Calculated properties

[r2SCAN] La3Al3Si2 (space group No. 63): absorptive part of the interband relative permittivity at 0.5 eV = 44, absorptive part of the interband relative permittivity at 0.75 eV = 34, absorptive part of the interband relative permittivity at 1 eV = 25, absorptive part of the interband relative permittivity at 1.25 eV = 23, absorptive part of the interband relative permittivity at 1.5 eV = 20, absorptive part of the interband relative permittivity at 2 eV = 17
[r2SCAN] La3Zn2In3 (space group No. 63): absorptive part of the interband relative permittivity at 0.5 eV = 54, absorptive part of the interband relative permittivity at 0.75 eV = 42, absorptive part of the interband relative permittivity at 1 eV = 33, absorptive part of the interband relative permittivity at 1.25 eV = 31, absorptive part of the interband relative permittivity at 1.5 eV = 26, absorptive part of the interband relative permittivity at 2 eV = 22
[r2SCAN] Na2AuZn3 (space group No. 166): absorptive part of the interband relative permittivity at 0.5 eV = 60, absorptive part of the interband relative permittivity at 0.75 eV = 49, absorptive part of the interband relative permittivity at 1 eV = 37, absorptive part of the interband relative permittivity at 1.25 eV = 33, absorptive part of the interband relative permittivity at 1.5 eV = 24, absorptive part of the interband relative permittivity at 2 eV = 13
[r2SCAN] YMg2Rh2 (space group No. 127): absorptive part of the interband relative permittivity at 3 eV = 15, absorptive part of the interband relative permittivity at 5 eV = 5.8
[r2SCAN] LaPtGa (space group No. 194): absorptive part of the interband relative permittivity at 3 eV = 8.6, absorptive part of the interband relative permittivity at 5 eV = 7.3
[r2SCAN] TiFe4P2 (space group No. 136): absorptive part of the interband relative permittivity at 0.5 eV = 70, absorptive part of the interband relative permittivity at 0.75 eV = 51, absorptive part of the interband relative permittivity at 1 eV = 37, absorptive part of the interband relative permittivity at 1.25 eV = 30, absorptive part of the interband relative permittivity at 1.5 eV = 27, absorptive part of the interband relative permittivity at 2 eV = 22
[r2SCAN] Zr7Rh3 (space group No. 186): absorptive part of the interband relative permittivity at 0.5 eV = 107, absorptive part of the interband relative permittivity at 0.75 eV = 76, absorptive part of the interband relative permittivity at 1 eV = 50, absorptive part of the interband relative permittivity at 1.25 eV = 37, absorptive part of the interband relative permittivity at 1.5 eV = 34, absorptive part of the interband relative permittivity at 2 eV = 22
[r2SCAN] La4Rh2Au (space group No. 122): absorptive part of the interband relative permittivity at 3 eV = 16, absorptive part of the interband relative permittivity at 5 eV = 7.4